First-principles data

Sc6AlN7 (C2/m) by r2SCAN+rVV10 → unit cell volume (28 atoms) 305.8 Å³, volume per atom 10.92 Å³